Crystal & Symmetry & Functional & Unit cell volume [Å³] & Number of atoms in the cell & Volume per atom [Å³] \\
\hline
ordered Sr₀.₅Ca₀.₅TiO₃ & P4/mmm & MACE-MPA-0 (machine-learned potential) & 120.1 & 10 & 12.01 \\